DFT results

Ti$_2$S$_3$ (titanium(III) sulfide) (Cc, #9) by r2SCAN → energy above the ground-state hull 0.0 meV per atom, cohesive energy (E$_{coh}$) 5.29 eV atom⁻¹, electronic density of states at the Fermi level N(E$_F$) 0.48 per eV per atom, unrenormalized Sommerfeld coefficient γ$_0$ 5.65 mJ/(mol K²), ρ 3.63 g/cm³; vs measured: Ti2S3 (cubic, Fd-3m): density = 3.584 g/cm³
TlIrO$_3$ (R$\bar{3}$, #148) by r²SCAN+rVV10 → energy above the ground-state hull 127 meV per atom, cohesive energy (E$_{coh}$) 4.53 eV atom⁻¹, electronic density of states at the Fermi level N(E$_F$) 0.26 per eV per atom, unrenormalized Sommerfeld coefficient γ$_0$ 3.00 mJ/(mol K²), ρ 9.56 g/cm³, heat of formation with spin-orbit effects included -0.840 eV atom⁻¹
PtNiSi2 (P4mm) by PBEsol+DMFT → electronic specific-heat coefficient γ 2.924 mJ/(mol K²)
La$_6$Ni$_2$Al (Immm, #71) by r2SCAN → energy above the ground-state hull 10 meV per atom, cohesive energy (E$_{coh}$) 4.30 eV atom⁻¹, electronic density of states at the Fermi level N(E$_F$) 0.77 per eV per atom, unrenormalized Sommerfeld coefficient γ$_0$ 16.29 mJ/(mol K²), ρ 6.22 g/cm³
ScAuIn (P-62c) by r2SCAN → energy above the ground-state hull 0.0 meV per atom, cohesive energy (E$_{coh}$) 4.03 eV atom⁻¹, electronic density of states at the Fermi level N(E$_F$) 0.28 per eV per atom, unrenormalized Sommerfeld coefficient γ$_0$ 2.01 mJ/(mol K²), ρ 9.69 g/cm³, heat of formation with spin-orbit effects included -0.777 eV atom⁻¹
La$_2$Ir$_3$InGa$_4$ (P$\bar{4}$m2, #115) by r2SCAN → energy above the ground-state hull 91 meV per atom, cohesive energy (E$_{coh}$) 5.00 eV atom⁻¹, electronic density of states at the Fermi level N(E$_F$) 0.71 per eV per atom, unrenormalized Sommerfeld coefficient γ$_0$ 16.8 mJ/(mol K²), ρ 10.46 g/cm³, heat of formation with spin-orbit effects included -0.699 eV atom⁻¹
Ti$_3$MnRh$_2$Al$_3$ (P$\bar{6}$2m, #189) by r2SCAN → energy above the ground-state hull 74 meV per atom, cohesive energy (E$_{coh}$) 4.98 eV atom⁻¹, electronic density of states at the Fermi level N(E$_F$) 0.46 per eV per atom, unrenormalized Sommerfeld coefficient γ$_0$ 9.72 mJ/(mol K²), ρ 6.15 g/cm³
BaPt$_4$Zn$_9$ (I4/mcm, #140) by r2SCAN → energy above the ground-state hull 0.0 meV per atom, cohesive energy (E$_{coh}$) 3.26 eV atom⁻¹, electronic density of states at the Fermi level N(E$_F$) 0.41 per eV per atom, unrenormalized Sommerfeld coefficient γ$_0$ 13.4 mJ/(mol K²), ρ 10.84 g/cm³, heat of formation with spin-orbit effects included -0.524 eV atom⁻¹
RhGa$_4$(0 0 1) surface (P$\bar{4}$2$_1$c, #114), 13.0 Å thick layer by PBEsol+DMFT → electronic specific-heat coefficient γ 4.245 mJ/(mol K²)
SrCo$_2$V$_2$O$_8$ (strontium cobalt vanadate) (I4$_1$cd, #110) by r²SCAN+U → heat capacity at constant volume (50 K) 42 J/(mol K), heat capacity at constant volume (100 K) 112 J/(mol K), heat capacity at constant volume (200 K) 200 J/(mol K), heat capacity at constant volume (298 K) 246 J/(mol K), heat capacity at constant volume (600 K) 298 J/(mol K), heat capacity at constant volume (1000 K) 313 J/(mol K)
Mn$_3$CoPd$_{12}$ (P4/mmm, #123) by r2SCAN → energy above the ground-state hull 15 meV per atom, cohesive energy (E$_{coh}$) 4.24 eV atom⁻¹, electronic density of states at the Fermi level N(E$_F$) 0.81 per eV per atom, unrenormalized Sommerfeld coefficient γ$_0$ 30.6 mJ/(mol K²), ρ 10.6 g/cm³
K3Cu2VCl9 (P-3m1) by r²SCAN+U → energy above the ground-state hull 30 meV per atom, electronic density of states at the Fermi level N(E$_F$) 0.16 per eV per atom, unrenormalized Sommerfeld coefficient γ$_0$ 5.9 mJ/(mol K²), ρ 2.92 g/cm³
RuAg$_4$ (R$\bar{3}$m, #166), keeping the RuPt$_4$ lattice by PBEsol+DMFT → electronic specific-heat coefficient γ 14.255 mJ/(mol K²)
Mn$_2$RhCu (Pmm2, #25) by r2SCAN → energy above the ground-state hull 119 meV per atom, cohesive energy (E$_{coh}$) 4.16 eV atom⁻¹, electronic density of states at the Fermi level N(E$_F$) 0.40 per eV per atom, unrenormalized Sommerfeld coefficient γ$_0$ 3.72 mJ/(mol K²), ρ 8.51 g/cm³
NbTe$_2$ (niobium ditelluride) (R3m, #160) by PBEsol+DMFT → electronic specific-heat coefficient γ 8.931 mJ/(mol K²); vs measured: NbTe2 (C2/m): Sommerfeld coefficient = 3 mJ/(mol K²)
TbNi2P2(100) surface (No. 139), slab thickness = 3.8 Å by PBEsol+DMFT → electronic specific-heat coefficient γ 6.040 mJ/(mol K²)
HfGa$_2$ (I4$_1$/amd, #141) by r2SCAN → phonon contribution to the entropy (T = 50 K) 11.1 J/(mol K), phonon contribution to the entropy (T = 100 K) 38.1 J/(mol K), phonon contribution to the entropy (T = 200 K) 80.4 J/(mol K), phonon contribution to the entropy (T = 298 K) 108.6 J/(mol K), phonon contribution to the entropy (T = 600 K) 159.6 J/(mol K), phonon contribution to the entropy (T = 1000 K) 197.4 J/(mol K)
ordered Si$_{0.25}$Sn$_{0.75}$O$_2$ (C2/m, #12) by PBEsol → min. optical phonon freq. at Γ (imag. as negative) 116.3 cm^-1, mean linear thermal expansivity at room temperature 4.574 ppm/K, thermodynamic Grüneisen parameter γ$_{th}$ at room temperature 1.014, molar heat capacity at constant pressure and 300 K 54.00 J/(mol K), entropy at 298.15 K 48.12 J/(mol K)
6H-perovskite Ba$_3$NiRu$_2$O$_9$ by r²SCAN+U → phonon contribution to the entropy (T = 50 K) 28 J/(mol K), phonon contribution to the entropy (T = 100 K) 100 J/(mol K), phonon contribution to the entropy (T = 200 K) 240 J/(mol K), phonon contribution to the entropy (T = 298 K) 352 J/(mol K), phonon contribution to the entropy (T = 600 K) 585 J/(mol K), phonon contribution to the entropy (T = 1000 K) 770 J/(mol K)
Sr2La2CuMnO8 (P4/mmm) by r²SCAN+U → energy above the ground-state hull 42 meV per atom, electronic density of states at the Fermi level N(E$_F$) 0.07 per eV per atom, unrenormalized Sommerfeld coefficient γ$_0$ 2.4 mJ/(mol K²), ρ 6.28 g/cm³
BaAuSn$_4$ (Cmcm, #63) by r2SCAN → energy above the ground-state hull 128 meV per atom, cohesive energy (E$_{coh}$) 3.42 eV atom⁻¹, electronic density of states at the Fermi level N(E$_F$) 0.47 per eV per atom, unrenormalized Sommerfeld coefficient γ$_0$ 6.66 mJ/(mol K²), ρ 7.75 g/cm³, heat of formation with spin-orbit effects included -0.344 eV atom⁻¹
YCu$_2$AlSi (I4mm, #107) by r2SCAN → energy above the ground-state hull 53 meV per atom, cohesive energy (E$_{coh}$) 4.56 eV atom⁻¹, electronic density of states at the Fermi level N(E$_F$) 0.30 per eV per atom, unrenormalized Sommerfeld coefficient γ$_0$ 3.55 mJ/(mol K²), ρ 5.49 g/cm³
Sc3Hf2Al3 (Immm) by r2SCAN → energy above the ground-state hull 86 meV per atom, cohesive energy (E$_{coh}$) 4.77 eV atom⁻¹, electronic density of states at the Fermi level N(E$_F$) 0.55 per eV per atom, unrenormalized Sommerfeld coefficient γ$_0$ 10.48 mJ/(mol K²), ρ 5.88 g/cm³, heat of formation with spin-orbit effects included -0.323 eV atom⁻¹
fct CoPt, uniaxial strain ε = -2.4% along [110] by PBEsol+DMFT → electronic specific-heat coefficient γ 46.90 mJ/(mol K²)